GGA-PBEsol gives ZrNi2P2 (#139) a volume of the unit cell (Z = 2) of 127.0 Å³. MACE-MPA-0 (machine-learned potential) predicts that zircon-type EuCrO4 has a unit cell volume (24 atoms) of 359.1 Å³. GGA-PBEsol gives LiAsF6 (Fm-3m) a cell volume V (32 atoms) of 435.0 Å³. r²SCAN predicts that Tl4SSe (#12) has a unit cell volume (12 atoms) of 390.8 Å³ and a volume per atom of 32.57 Å³. r²SCAN predicts that TiCd (#129) has a volume of the unit cell of 75.24 Å³, a number of formula units Z of 2 and a volume per atom of 18.81 Å³. rev-vdW-DF2 predicts that LiBiO2 (#129) has a unit cell volume (8 atoms) of 112.1 Å³ and a volume per atom of 14.01 Å³. r²SCAN gives EuRhTeO6 (#163) a unit cell volume of 236.7 Å³, a number of formula units Z of 2 and a volume per atom of 13.15 Å³. r²SCAN gives OsB (#187) a unit cell volume of 20.62 Å³ and a number of formula units Z of 1.